First-principles data

Hf3Ni2Si3 (No. 63) by r2SCAN -> unscreened plasma frequency 3.35 eV, rms band velocity at the Fermi level 4.03 ×10⁵ m/s, λ × ρ_0 18.5 ×10⁻¹⁶ Ω m², ω_p,min 2.67 eV, ω_p,max 3.65 eV, product of bulk resistivity and mean free path (ρ_0λ) along the optimal axis 15.7 ×10⁻¹⁶ Ω m²
SrPd2Ge (P63/mmc) by r2SCAN -> unscreened plasma frequency 6.06 eV, rms band velocity at the Fermi level 7.81 ×10⁵ m/s, λ × ρ_0 11.1 ×10⁻¹⁶ Ω m², ω_p,min 2.27 eV, ω_p,max 7.25 eV, product of bulk resistivity and mean free path (ρ_0λ) along the optimal axis 7.87 ×10⁻¹⁶ Ω m²
Sr2Pt4Ga3Ge (No. 115) by r2SCAN -> unscreened plasma frequency 4.45 eV, rms band velocity at the Fermi level 5.76 ×10⁵ m/s, λ × ρ_0 15.2 ×10⁻¹⁶ Ω m², ω_p,min 2.71 eV, ω_p,max 5.11 eV, product of bulk resistivity and mean free path (ρ_0λ) along the optimal axis 11.8 ×10⁻¹⁶ Ω m²
Nb15W (Cmmm) by r2SCAN -> unscreened plasma frequency 7.10 eV, rms band velocity at the Fermi level 5.17 ×10⁵ m/s, λ × ρ_0 5.45 ×10⁻¹⁶ Ω m², ω_p,min 6.49 eV, ω_p,max 8.04 eV, product of bulk resistivity and mean free path (ρ_0λ) along the optimal axis 4.28 ×10⁻¹⁶ Ω m²
SrCaZnGe (No. 216) by r2SCAN -> unscreened plasma frequency 0.81 eV, rms band velocity at the Fermi level 3.76 ×10⁵ m/s, λ × ρ_0 325 ×10⁻¹⁶ Ω m²
Pd3S (No. 63) by r2SCAN -> unscreened plasma frequency 2.68 eV, rms band velocity at the Fermi level 4.42 ×10⁵ m/s, λ × ρ_0 33.8 ×10⁻¹⁶ Ω m², ω_p,min 1.82 eV, ω_p,max 3.52 eV, product of bulk resistivity and mean free path (ρ_0λ) along the optimal axis 21.0 ×10⁻¹⁶ Ω m²
Y3Ni2Rh2Si4 (No. 71) by r2SCAN -> unscreened plasma frequency 3.25 eV, rms band velocity at the Fermi level 4.08 ×10⁵ m/s, λ × ρ_0 20.7 ×10⁻¹⁶ Ω m², ω_p,min 2.95 eV, ω_p,max 3.67 eV, product of bulk resistivity and mean free path (ρ_0λ) along the optimal axis 15.5 ×10⁻¹⁶ Ω m²
Sr2PdAu2 (No. 12) by r2SCAN -> unscreened plasma frequency 3.38 eV, rms band velocity at the Fermi level 5.77 ×10⁵ m/s, λ × ρ_0 26.7 ×10⁻¹⁶ Ω m², ω_p,min 2.92 eV, ω_p,max 3.92 eV, product of bulk resistivity and mean free path (ρ_0λ) along the optimal axis 20.6 ×10⁻¹⁶ Ω m²
Eu3Rh8B6 (No. 69) by r2SCAN -> unscreened plasma frequency 2.59 eV, rms band velocity at the Fermi level 2.65 ×10⁵ m/s, λ × ρ_0 24.3 ×10⁻¹⁶ Ω m², ω_p,min 2.28 eV, ω_p,max 2.92 eV, product of bulk resistivity and mean free path (ρ_0λ) along the optimal axis 19.6 ×10⁻¹⁶ Ω m²
TiPd12Bi3 (No. 123) by r2SCAN -> unscreened plasma frequency 3.09 eV, rms band velocity at the Fermi level 2.79 ×10⁵ m/s, λ × ρ_0 16.7 ×10⁻¹⁶ Ω m², ω_p,min 2.50 eV, ω_p,max 3.35 eV, product of bulk resistivity and mean free path (ρ_0λ) along the optimal axis 14.6 ×10⁻¹⁶ Ω m²
CeRhPb (No. 189) by r2SCAN -> unscreened plasma frequency 1.58 eV, rms band velocity at the Fermi level 1.06 ×10⁵ m/s, λ × ρ_0 28.9 ×10⁻¹⁶ Ω m², ω_p,min 1.13 eV, ω_p,max 2.22 eV, product of bulk resistivity and mean free path (ρ_0λ) along the optimal axis 15.4 ×10⁻¹⁶ Ω m²
Fe2Rh3Pd2 (No. 65) by r2SCAN -> unscreened plasma frequency 4.91 eV, rms band velocity at the Fermi level 3.75 ×10⁵ m/s, λ × ρ_0 8.65 ×10⁻¹⁶ Ω m², ω_p,min 1.22 eV, ω_p,max 5.96 eV, product of bulk resistivity and mean free path (ρ_0λ) along the optimal axis 5.86 ×10⁻¹⁶ Ω m²